ZnBeGe$_{2}$N$_{4}$ (space group Pc, monoclinic) by the study of doping limits (r2SCAN, against HSE06's band edges) → p-type dopability limit above the valence band edge 1.31 eV, E$_{C}$ − E$_{F}$ at the n-type doping limit 0.88 eV
Hg$_{2}$CdZnSe$_{4}$ (space group I-42m, tetragonal) by the study of doping limits (r2SCAN, against HSE06's band edges) → p-type dopability limit above the valence band edge -0.03 eV, E$_{C}$ − E$_{F}$ at the n-type doping limit -0.66 eV
LiAl$_{5}$Te$_{8}$ (space group P-42m, tetragonal) by the study of doping limits (r2SCAN, against HSE06's band edges) → p-type dopability limit above the valence band edge 0.36 eV, E$_{C}$ − E$_{F}$ at the n-type doping limit 0.49 eV, lower of the n-type and p-type doping limits 0.36 eV
Ca$_{2}$OS (space group R-3m, rhombohedral) by the study of doping limits (r2SCAN, against HSE06's band edges) → p-type dopability limit above the valence band edge 0.13 eV, E$_{C}$ − E$_{F}$ at the n-type doping limit -0.67 eV